CaCuP₂O₇ (No. 14) was studied in r²SCANh, where its conventional cell volume (Z = 4) equals 515.7 Å³ and its volume per atom equals 11.72 Å³.
Within DFT-PBE, Hf₄CN₃ (No. 65) is found to have a unit cell volume (Z = 2) of 189.0 Å³.
Within DFT-PBEsol, tetragonal YNbO₄ (No. 88) is found to have a conventional cell volume of 288.7 Å³ and a number of formula units Z of 4.
Within r²SCAN+rVV10, Cs₂ThBr₄Cl₂ (No. 12) is found to have a conventional cell volume of 649.4 Å³ and a number of atoms in the cell of 18.
Cu12Au3Ga (P4/mmm) was studied in DFT (r2SCAN), where its cell volume V equals 205.1 Å³, its number of formula units Z equals 1 and its volume per atom equals 12.82 Å³.
Within mBEEF, intermetallic TaTiW₆ (No. 123) is found to have a conventional cell volume (Z = 1) of 124.4 Å³.
Within r²SCAN+D3(BJ), ZrPtS₄ (zirconium platinum sulfide) (No. 10) is found to have a unit-cell volume (Z = 1) of 123.4 Å³ and a volume per atom of 20.57 Å³.
Within Tersoff (force field), zinc-blende BeO is found to have a unit cell volume of 59.32 Å³, a number of formula units Z of 4 and a volume per atom of 7.415 Å³.
Within MACE-MPA-0 (machine-learned potential), KU₂S₆ (potassium uranium sulfide) (No. 71) is found to have a cell volume of 425.0 Å³ and a number of formula units Z of 2.
intermetallic YNbCo (No. 166) was studied in DFT (r2SCAN), where its unit-cell volume (hexagonal axes) equals 398.3 Å³, its number of atoms in the cell equals 18 and its volume per atom equals 22.13 Å³.
HgAs2 (P-3m1) was studied in r²SCAN+D4, where its volume of the unit cell (Z = 1) equals 82.11 Å³.
intermetallic Ta₈V (No. 139) was studied in DFT (r2SCAN), where its unit cell volume (18 atoms) equals 316.0 Å³.
Within hybrid DFT (HSE06), Rb₂TlCl₅ (rubidium thallium chloride) (No. 107) is found to have a cell volume V (Z = 2) of 571.9 Å³.
HfTe₄ (hafnium telluride) (No. 124) was studied in DFT (r2SCAN), where its volume of the unit cell equals 323.9 Å³ and its number of atoms in the cell equals 10.
MoCrS₂Se₂ (No. 156) was studied in rev-vdW-DF2, where its cell volume V equals 110.9 Å³ and its number of atoms in the cell equals 6.
intermetallic LiBaBi (No. 194) was studied in r²SCAN+rVV10, where its volume of the conventional unit cell equals 198.1 Å³ and its number of formula units Z equals 2.
Within r²SCAN+rVV10, La3PN5 (P3m1) is found to have a volume of the unit cell of 276.3 Å³ and a number of formula units Z of 2.
body-centered cubic Al was studied in DFT-PBEsol, where its conventional cell volume (2 atoms) equals 33.09 Å³.
intermetallic Mg₂Lu₂Zr (No. 139) was studied in DFT (r2SCAN), where its conventional cell volume equals 252.2 Å³, its number of atoms in the cell equals 10 and its volume per atom equals 25.22 Å³.
AlB2-type ScB₂ (No. 191) was studied in DFT-PBE, where its volume of the conventional unit cell equals 30.10 Å³, its number of formula units Z equals 1 and its volume per atom equals 10.03 Å³.
Cd₄SSe₂Te (No. 160) was studied in DFT (r2SCAN), where its cell volume V (hexagonal axes) equals 564.4 Å³ and its number of formula units Z equals 3.
C₃H₆BiN₉O (No. 14) was studied in r²SCAN+rVV10, where its unit cell volume equals 893.6 Å³, its number of formula units Z equals 4 and its volume per atom equals 11.17 Å³.
Al₄SbAs₃ (No. 221) was studied in DFT-PBEsol, where its unit cell volume equals 155.4 Å³ and its number of atoms in the cell equals 8.
Within r²SCAN+rVV10, SeO3 (R-3c) is found to have a conventional cell volume (hexagonal axes, Z = 6) of 225.6 Å³.
Ta₃WN₄ (tantalum tungsten nitride) (No. 187) was studied in DFT-PBEsol, where its volume of the unit cell equals 83.86 Å³, its number of formula units Z equals 1 and its volume per atom equals 10.48 Å³.
Within PET-MAD-S 1.6 (machine-learned potential), inverse spinel Mg2TiO4 (Imma) is found to have a unit-cell volume (Z = 4) of 300.1 Å³.
Within PET-OMAD-S (machine-learned potential), MoB (molybdenum boride) (No. 141) is found to have a unit-cell volume (Z = 8) of 162.6 Å³.
Within DFT-PBE, Mg₂TeS (No. 123) is found to have a conventional cell volume of 90.04 Å³ and a number of formula units Z of 1.
Within DFT-PBE, SiGa (No. 186) is found to have a cell volume V of 89.35 Å³ and a number of atoms in the cell of 4.
Within DFT (r2SCAN), HgMg₃Te₄ (mercury magnesium telluride) (No. 38) is found to have a conventional cell volume of 547.1 Å³ and a number of formula units Z of 2.
Zr₃Mo₃C₄ (zirconium molybdenum carbide) (No. 5) was studied in AM05, where its unit-cell volume equals 259.6 Å³ and its number of atoms in the cell equals 20.
Within LAK, LaIn₂BiSe₄ (lanthanum indium bismuth selenide) (No. 10) is found to have a unit-cell volume (Z = 1) of 264.8 Å³.